First-principles data

At the r2SCAN+rVV10 level, GdK3I6 (space group P21/c) shows a cell volume of 854.4 Å³ and a number of formula units Z of 2.
At the PET-OMAD-S+D3(BJ) (machine-learned potential) level, V2Se3SH2 (space group R3m) (remark: doubtful: it relaxed to a cell whose proportions differ from the given one's by over 8%) shows a cell volume (hexagonal axes) of 627.7 Å³ and a number of atoms in the cell of 48.
According to r2SCAN, AlMgGeN3 (space group Pna21) has a cell volume (24 atoms) of 270.7 Å³.
At the PBEsol level, InTaSe2 (space group P-6m2) shows a cell volume of 92.14 Å³ and a number of formula units Z of 1.